First-principles data

Compound; Space group; Theory; Remark; Highest phonon wavenumber at q = 0 (without LO–TO splitting) [cm-1]
Cu2ZnSiS4; Pmn21; r²SCANh; without LO-TO splitting; 528
Cs3SO4Cl; P-43m; HSE; without LO-TO splitting; 1084
AgAlSTe; I2_12_12_1; PET-OMat-S (machine-learned potential); without LO-TO splitting; 395
In4Se3S; Cm; r²SCAN+D3(BJ); without LO-TO splitting; 281
MgBeO2; Pna2_1; r²SCAN; without LO-TO splitting; 854
CuInW2O8; C2/c; r²SCAN; without LO-TO splitting; 866
SrPdAg4; P-6m2; r²SCAN; without LO-TO splitting; 204
TaTi2; Fd-3m; MACE-MPA-0 (machine-learned potential); without LO-TO splitting; 216